crystal, symmetry, theory, unit cell volume (hexagonal axes) [Å³], number of atoms in the cell, volume per atom [Å³]
HfTiC2, R-3m, optB88-vdW, 136.7, 12, 11.39